Simulation summary

Within r2SCAN+SOC, hole transport in MgCd2O3 (Cc) (remark: The undoped crystal's own electrons and holes change the coefficient by 10 μV/K or more up to 10¹⁸ per cm³ at 900 K, and the second set's often at heavier doping and lower temperature too. Those values hang on the gap, and on giving electrons and holes the same relaxation time. r2SCAN usually makes a gap too narrow. HSE06 gives these bands a gap of 2.01 eV) is found to have a Seebeck coefficient at 300 K and a carrier concentration of 1e+18 cm⁻³ of 664 μV/K, a Seebeck coefficient at 300 K and a carrier concentration of 1e+19 cm⁻³ of 467 μV/K, a Seebeck coefficient at 300 K and a carrier concentration of 1e+20 cm⁻³ of 283 μV/K and a Seebeck coefficient at 300 K and a carrier concentration of 1e+21 cm⁻³ of 144 μV/K. Within r2SCAN+SOC, holes in α-Mg3Bi2 (P-3m1) (remark: The undoped crystal's own electrons and holes change the coefficient by 10 μV/K or more up to 10²⁰ per cm³ at 300 K, up to 10²⁰ at 600 K and up to 10²⁰ at 900 K, and the second set's often at heavier doping and lower temperature too. Those values, of which some even have their sign reversed, hang on the overlap, and on giving electrons and holes the same relaxation time. r2SCAN can close a real gap. HSE06 gives these bands no gap) is found to have a Seebeck coefficient at 300 K and a carrier concentration of 1e+18 cm⁻³ of -49 μV/K, a Seebeck coefficient at 300 K and a carrier concentration of 1e+19 cm⁻³ of -47 μV/K, a Seebeck coefficient at 300 K and a carrier concentration of 1e+20 cm⁻³ of -17 μV/K and a Seebeck coefficient at 300 K and a carrier concentration of 1e+21 cm⁻³ of 24 μV/K. Mobile electrons in Sr4PtTi3O12 (P4/m) was studied in r2SCAN+SOC, where its Seebeck coefficient at 300 K and a carrier concentration of 1e+18 cm⁻³ equals -484 μV/K, its Seebeck coefficient at 300 K and a carrier concentration of 1e+19 cm⁻³ equals -286 μV/K, its Seebeck coefficient at 300 K and a carrier concentration of 1e+20 cm⁻³ equals -97 μV/K and its Seebeck coefficient at 300 K and a carrier concentration of 1e+21 cm⁻³ equals -42 μV/K. Within HSE06+SOC, mobile electrons in platinum disulfide (R-3m) is found to have a Seebeck coefficient at 300 K and a carrier concentration of 1e+18 cm⁻³ of -552 μV/K, a Seebeck coefficient at 300 K and a carrier concentration of 1e+19 cm⁻³ of -356 μV/K, a Seebeck coefficient at 300 K and a carrier concentration of 1e+20 cm⁻³ of -172 μV/K and a Seebeck coefficient at 300 K and a carrier concentration of 1e+21 cm⁻³ of -75 μV/K. Within r2SCAN+SOC, mobile electrons in ZnBeSi2N4 (I-4) is found to have a Seebeck coefficient at 300 K and a carrier concentration of 1e+18 cm⁻³ of -394 μV/K, a Seebeck coefficient at 300 K and a carrier concentration of 1e+19 cm⁻³ of -203 μV/K and a Seebeck coefficient at 300 K and a carrier concentration of 1e+20 cm⁻³ of -62 μV/K. Within r2SCAN+SOC, electrons in Sr3P6O6N8 (P-3) is found to have a Seebeck coefficient at 300 K and a carrier concentration of 1e+18 cm⁻³ of -449 μV/K, a Seebeck coefficient at 300 K and a carrier concentration of 1e+19 cm⁻³ of -256 μV/K, a Seebeck coefficient at 300 K and a carrier concentration of 1e+20 cm⁻³ of -98 μV/K and a Seebeck coefficient at 300 K and a carrier concentration of 1e+21 cm⁻³ of -57 μV/K. Within r2SCAN+SOC, hole transport in K3(SeO4)F (I4/mcm) is found to have a Seebeck coefficient at 300 K and a carrier concentration of 1e+18 cm⁻³ of 768 μV/K, a Seebeck coefficient at 300 K and a carrier concentration of 1e+19 cm⁻³ of 570 μV/K, a Seebeck coefficient at 300 K and a carrier concentration of 1e+20 cm⁻³ of 372 μV/K and a Seebeck coefficient at 300 K and a carrier concentration of 1e+21 cm⁻³ of 179 μV/K. Hole transport in Li7NbO6 (R3) was studied in HSE06+SOC, where its Seebeck coefficient at 300 K and a carrier concentration of 1e+18 cm⁻³ equals 596 μV/K, its Seebeck coefficient at 300 K and a carrier concentration of 1e+19 cm⁻³ equals 399 μV/K, its Seebeck coefficient at 300 K and a carrier concentration of 1e+20 cm⁻³ equals 211 μV/K and its Seebeck coefficient at 300 K and a carrier concentration of 1e+21 cm⁻³ equals 91 μV/K. Hole transport in BaSn2IF5 (Pmma) was studied in HSE06+SOC, where its Seebeck coefficient at 300 K and a carrier concentration of 1e+18 cm⁻³ equals 521 μV/K, its Seebeck coefficient at 300 K and a carrier concentration of 1e+19 cm⁻³ equals 323 μV/K and its Seebeck coefficient at 300 K and a carrier concentration of 1e+20 cm⁻³ equals 131 μV/K. Within r2SCAN+SOC, hole transport in layered monoclinic germanium diselenide is found to have a Seebeck coefficient at 300 K and a carrier concentration of 1e+18 cm⁻³ of 591 μV/K, a Seebeck coefficient at 300 K and a carrier concentration of 1e+19 cm⁻³ of 393 μV/K, a Seebeck coefficient at 300 K and a carrier concentration of 1e+20 cm⁻³ of 202 μV/K and a Seebeck coefficient at 300 K and a carrier concentration of 1e+21 cm⁻³ of 44 μV/K. Hole transport in BaSrGa4O8 (Imm2) was studied in r2SCAN+SOC (remark: The holes are so heavy that they may hop rather than move in bands, which the calculation assumes), where its Seebeck coefficient at 300 K and a carrier concentration of 1e+18 cm⁻³ equals 739 μV/K, its Seebeck coefficient at 300 K and a carrier concentration of 1e+19 cm⁻³ equals 542 μV/K, its Seebeck coefficient at 300 K and a carrier concentration of 1e+20 cm⁻³ equals 347 μV/K and its Seebeck coefficient at 300 K and a carrier concentration of 1e+21 cm⁻³ equals 175 μV/K. Hole transport in K2Pt(IO3)6 (R-3) was studied in HSE06+SOC (remark: The holes are so heavy that they may hop rather than move in bands, which the calculation assumes), where its Seebeck coefficient at 300 K and a carrier concentration of 1e+18 cm⁻³ equals 704 μV/K, its Seebeck coefficient at 300 K and a carrier concentration of 1e+19 cm⁻³ equals 506 μV/K, its Seebeck coefficient at 300 K and a carrier concentration of 1e+20 cm⁻³ equals 310 μV/K and its Seebeck coefficient at 300 K and a carrier concentration of 1e+21 cm⁻³ equals 122 μV/K.